Formula, Space group, System, Method, Remark, Result
TiAg2SrS4, "I222, #23", -, r²SCAN, -, "k²_max (thickness-shear mode) 2.8 %; maximum effective transverse piezoelectric coefficient e_31,f 0.29 C/m2; energy harvesting figure of merit in the optimum orientation 0.59 GPa"
Mg2YBa, "P4/mmm, #123", -, r²SCAN, -, "Drude plasma frequency 3.22 eV; rms electron group velocity at E_F 3.96 ×10⁵ m/s; product of resistivity and mean free path 20.0 ×10⁻¹⁶ Ω m²; ω_p,min 2.57 eV; ħω_p (max) 3.50 eV; ρλ along the most favorable axis 17.5 ×10⁻¹⁶ Ω m²"
Pt3Cs2Se4, "Fmmm, #69", -, r2SCAN+SOC, -, "thermopower S (undoped, T = 900 K) -286 uV/K"
WV2O8, "Cm, #8", -, r2SCAN+SOC, -, intrinsic Seebeck coefficient at 900 K with DOS scattering -545 uV/K
RuTcTi2, "Fm-3m, #225", -, r²SCAN, -, Drude plasma frequency 6.27 eV; rms electron group velocity at E_F 5.80 ×10⁵ m/s; product of resistivity and mean free path 8.33 ×10⁻¹⁶ Ω m²
LuTlSe2, "R-3m, #166", -, r2SCAN+rVV10 shifted to the HSE06 gap, -, ordinary refractive index at 589 nm 2.98; refractive index along the c axis at 589 nm 3.14
CdCu2SiTe2Se2, "Fmm2, #42", self-trapped hole, r2SCAN+rVV10, no self-trapped carrier was found, self-trapping energy 0.00 eV
ZrSc2CaO6, "R-3, #148", -, r²SCAN, -, lowest ω_opt(Γ) (< 0 if imaginary) 138.8 cm^-1; mean high-frequency relative permittivity 3.686; isotropically averaged refractive index n(λ → ∞) 1.920; birefringence Δn (n_e − n_o) -0.289
Y6Te5S, "C2/m, #12", -, r2SCAN+rVV10, -, Y–S nearest-neighbor distance 2.66 Å; Y–Te nearest-neighbor distance 3.04 Å
YSe3, "C2, #5", -, r2SCAN+rVV10, -, 11 component of the elastic stiffness tensor in Voigt notation 58.7 GPa; 12 component of the elastic stiffness tensor in Voigt notation 18.9 GPa; 13 component of the elastic stiffness tensor in Voigt notation 20.0 GPa; 22 component of the elastic stiffness tensor in Voigt notation 87.8 GPa; 23 component of the elastic stiffness tensor in Voigt notation 16.1 GPa; 33 component of the elastic stiffness tensor in Voigt notation 65.1 GPa
Zn2MgP2, "P-3m1, #164", -, r2SCAN+rVV10, -, density 4.22 g/cm^3; energy above the convex hull of competing phases -35 meV per atom; E_coh 2.94 eV per atom
NaCsSe, "P4/nmm, #129", "neutral H_i defect, 24-atom simulation cell", PBEsol, doubtful, computed max. energy gap near E_F 1.171 eV